First-principles data

## a-Ti0.4La0.34Al0.26Ox
r2SCAN+rVV10 results
remark: a learned potential made the glass
vibrational entropy (300 K): 2.31 k_B per atom
phonon zero-point energy: 71.3 meV atom⁻¹

## Ca-Cu-Ga compound Ca8Cu2Ga [Cm]
r2SCAN results
energy above the convex hull: 107 meV atom⁻¹
cohesion energy: 2.54 eV atom⁻¹
density of states at the Fermi level: 0.59 per eV per atom
band value of the electronic specific heat coefficient: 15.3 mJ/(mol K²)
ρ: 2.49 g/cm³

## CaPdP [P-6m2]
r2SCAN results
energy above the convex hull: 11 meV atom⁻¹
cohesion energy: 4.31 eV atom⁻¹
density of states at the Fermi level: 0.47 per eV per atom
band value of the electronic specific heat coefficient: 3.30 mJ/(mol K²)
ρ: 4.95 g/cm³

## Rh-In-Sn compound Rh2In2Sn [P4/mbm]
PBEsol+DMFT results
γ: 5.070 mJ/(mol K²)

## Ca-Cu-Zn compound Ca6Cu2Zn [Immm]
r2SCAN results
energy above the convex hull: 41 meV atom⁻¹
cohesion energy: 2.49 eV atom⁻¹
density of states at the Fermi level: 0.87 per eV per atom
band value of the electronic specific heat coefficient: 18.45 mJ/(mol K²)
ρ: 2.72 g/cm³

## Ti4Mn2C [Fd-3m], double counting: fixed, bands: pbesol, kelvin: 600
PBEsol+DMFT at 600 K with a fixed double counting results
share of the density of states projected onto magnetic ions at the poorer gap edge in dynamical mean-field theory (0 if there is no gap or a wide band sets it): 0.00 %
electronic heat capacity coefficient by DMFT: 32.2 mJ/(mol K²)

## iron gallium silicide FeGa2Si [P63/mmc]
PBEsol+DMFT results
γ: 4.868 mJ/(mol K²)

## tin telluride Sn2Te5 [C2/m]
r2SCAN+rVV10 results
Cv(50 K): 105.0 J/(mol K)
Cv(100 K): 149.1 J/(mol K)
Cv(200 K): 167.3 J/(mol K)
Cv(298 K): 171.5 J/(mol K)
Cv(600 K): 173.6 J/(mol K)
Cv(1000 K): 174.3 J/(mol K)

## nickel indium arsenide Ni6InAs [P4/mmm]
r2SCAN results
energy above the convex hull: 46 meV atom⁻¹
cohesion energy: 4.25 eV atom⁻¹
density of states at the Fermi level: 0.58 per eV per atom
band value of the electronic specific heat coefficient: 10.88 mJ/(mol K²)
ρ: 9.49 g/cm³

## Yb2ZnSe4 [Fd-3m]
r2SCAN+rVV10 results
energy above the convex hull: 95 meV atom⁻¹
cohesion energy: 3.95 eV atom⁻¹
density of states at the Fermi level: 0.38 per eV per atom
band value of the electronic specific heat coefficient: 6.23 mJ/(mol K²)
ρ: 6.71 g/cm³
energy of formation including the spin-orbit interaction: -1.549 eV atom⁻¹

## HfZr2Ni2Pd2As4 [Pm]
r2SCAN results
energy above the convex hull: 12 meV atom⁻¹
cohesion energy: 5.13 eV atom⁻¹
density of states at the Fermi level: 0.13 per eV per atom
band value of the electronic specific heat coefficient: 3.3 mJ/(mol K²)
ρ: 8.75 g/cm³
energy of formation including the spin-orbit interaction: -0.878 eV atom⁻¹

## La-Mg-Co-Sn compound La2MgCoSn [P4/mmm]
r2SCAN results
energy above the convex hull: 134 meV atom⁻¹
cohesion energy: 3.86 eV atom⁻¹
density of states at the Fermi level: 0.41 per eV per atom
band value of the electronic specific heat coefficient: 4.85 mJ/(mol K²)
ρ: 5.97 g/cm³
energy of formation including the spin-orbit interaction: -0.354 eV atom⁻¹

## potassium barium zirconium arsenide K5BaZrAs4 [Cc]
r2SCAN+rVV10 results
energy above the convex hull: 23 meV atom⁻¹
cohesion energy: 3.10 eV atom⁻¹
density of states at the Fermi level: 0.68 per eV per atom
band value of the electronic specific heat coefficient: 17.6 mJ/(mol K²)
ρ: 3.09 g/cm³

## palladium arsenide Pd2As [Amm2]
r2SCAN results
energy above the convex hull: 62 meV atom⁻¹
cohesion energy: 4.00 eV atom⁻¹
density of states at the Fermi level: 0.50 per eV per atom
band value of the electronic specific heat coefficient: 3.57 mJ/(mol K²)
ρ: 10.01 g/cm³
observed: Pd2As (palladoarsenide, P2/m): density = 10.42 g/cm³ (calculated from X-ray cell)

## LaRhNiSnSb [P4/nmm]
PBEsol+DMFT results
γ: 6.735 mJ/(mol K²)

## Ni-Ag-Cu compound NiAg2Cu4 [R3m], under an applied pressure of 15 GPa
PBEsol+DMFT results
γ: 9.695 mJ/(mol K²)

## chalcopyrite CuBS2
PBEsol results
directionally averaged linear coefficient of thermal expansion (CTE) at room temperature: 7.041 ×10⁻⁶ K⁻¹
heat-capacity-weighted average of the mode Grüneisen parameters at room temperature: 1.152
Cp at room temperature: 78.28 J/(mol K)
entropy (298.15 K): 81.16 J/(mol K)

## Cu-Co-Ni-Ga compound CuCo4NiGa2 [R-3m]
PBEsol+DMFT results
γ: 83.44 mJ/(mol K²)

## Mg-Rh-Sn compound MgRhSn4 [I4/mcm]
r2SCAN results
energy above the convex hull: 59 meV atom⁻¹
cohesion energy: 3.58 eV atom⁻¹
density of states at the Fermi level: 0.45 per eV per atom
band value of the electronic specific heat coefficient: 6.36 mJ/(mol K²)
ρ: 7.46 g/cm³
energy of formation including the spin-orbit interaction: -0.206 eV atom⁻¹

## barium platinum arsenide Ba8PtAs2 [C2/m]
r2SCAN results
energy above the convex hull: 77 meV atom⁻¹
cohesion energy: 3.27 eV atom⁻¹
density of states at the Fermi level: 0.72 per eV per atom
band value of the electronic specific heat coefficient: 18.6 mJ/(mol K²)
ρ: 4.48 g/cm³
energy of formation including the spin-orbit interaction: -0.737 eV atom⁻¹

## Y4CSe3 [Cmmm]
r2SCAN results
energy above the convex hull: 12 meV atom⁻¹
cohesion energy: 5.70 eV atom⁻¹
density of states at the Fermi level: 0.29 per eV per atom
band value of the electronic specific heat coefficient: 5.44 mJ/(mol K²)
ρ: 5.65 g/cm³

## Nb-Mo compound Nb3Mo5 [Im-3m]
PET-OMAD-S (machine-learned potential) results
lowest optical-branch frequency at the BZ center (negative for an imaginary mode): 157.0 cm⁻¹
directionally averaged linear coefficient of thermal expansion (CTE) at room temperature: 5.876 ×10⁻⁶ K⁻¹
heat-capacity-weighted average of the mode Grüneisen parameters at room temperature: 1.588
Cp at room temperature: 187.84 J/(mol K)
entropy (298.15 K): 236.24 J/(mol K)

## Gd3SbO7 [Cmcm]
r2SCAN results
Cv(50 K): 43 J/(mol K)
Cv(100 K): 100 J/(mol K)
Cv(200 K): 178 J/(mol K)
Cv(298 K): 218 J/(mol K)
Cv(600 K): 257 J/(mol K)
Cv(1000 K): 267 J/(mol K)

## Sr2Ag2Al3 [C2/m]
r2SCAN results
energy above the convex hull: 44 meV atom⁻¹
cohesion energy: 3.13 eV atom⁻¹
density of states at the Fermi level: 0.42 per eV per atom
band value of the electronic specific heat coefficient: 7.00 mJ/(mol K²)
ρ: 4.65 g/cm³

## Ca3Mo2O7 [I4/mmm], on the lattice of Ca3Mn2O7
PBEsol+DMFT results
γ: 20.74 mJ/(mol K²)

## Ca7NiIr2O12 [R32]
r2SCAN+U results
energy above the convex hull: 54 meV atom⁻¹
density of states at the Fermi level: 0.09 per eV per atom
band value of the electronic specific heat coefficient: 4.6 mJ/(mol K²)
ρ: 5.57 g/cm³
energy of formation including the spin-orbit interaction: -2.479 eV atom⁻¹

## Mn2Ni3 [R-3m], -3.6% biaxial strain in the (10-10) plane
PBEsol+DMFT results
γ: 36.680 mJ/(mol K²)

## manganese palladium telluride MnPdTe [F-43m]
r2SCAN results
energy above the convex hull: 58 meV atom⁻¹
cohesion energy: 3.66 eV atom⁻¹
density of states at the Fermi level: 0.02 per eV per atom
band value of the electronic specific heat coefficient: 0.15 mJ/(mol K²)
ρ: 7.61 g/cm³
energy of formation including the spin-orbit interaction: -0.453 eV atom⁻¹

## manganese carbide Mn2C [I4/mcm]
PBEsol+DMFT results
γ: 26.682 mJ/(mol K²)

## Mg-Hf-Ti-Ag compound Mg3HfTi2Ag6 [Cmmm], uniaxial strain ε = +2% along [100]
PBEsol+DMFT results
γ: 42.25 mJ/(mol K²)

## yttrium titanium oxide Y2Ti2O7 [C2/m]
r2SCAN results
Cv(50 K): 33 J/(mol K)
Cv(100 K): 88 J/(mol K)
Cv(200 K): 166 J/(mol K)
Cv(298 K): 208 J/(mol K)
Cv(600 K): 253 J/(mol K)
Cv(1000 K): 266 J/(mol K)

## Sr2Ga3Al5 [P-4m2]
r2SCAN results
energy above the convex hull: 34 meV atom⁻¹
cohesion energy: 3.37 eV atom⁻¹
density of states at the Fermi level: 0.24 per eV per atom
band value of the electronic specific heat coefficient: 5.6 mJ/(mol K²)
ρ: 4.01 g/cm³